Calculated properties

monoclinic magnesium beryllium telluride MgBe₂Te₃ in No. 9 / r2SCAN+rVV10 / electron effective mass for density of states calculations 0.39 mₑ / electron effective density of states (Nc) at 300 K 6.2e+18 per cm³ / energy difference between the first and second conduction bands 0.76 eV / effective hole mass 0.56 mₑ / m_h* (DOS) 0.98 mₑ / effective density of states in the valence band at 300 K 2.4e+19 per cm³
tetragonal actinium nickel aluminum oxide Ac₄NiAl₃O₁₂ in No. 139 / r2SCAN+U / electron effective mass for density of states calculations 8.8 mₑ / electron effective density of states (Nc) at 300 K 6.6e+20 per cm³ / energy difference from the first conduction band to the next with the same spin 1.84 eV / effective hole mass 2.4 mₑ / m_h* (DOS) 3.7 mₑ / effective density of states in the valence band at 300 K 1.8e+20 per cm³